r²SCAN gives the Zr-Ir-Au-Zn compound Zr<sub>3</sub>IrAu<sub>2</sub>Zn<sub>3</sub> [P-62m] a mean Bader basin volume (Zr) of 14.2 Å³, a mean Bader basin volume (Ir) of 22.6 Å³, a mean Bader basin volume (Au) of 24.3 Å³ and a mean Bader basin volume (Zn) of 14.7 Å³.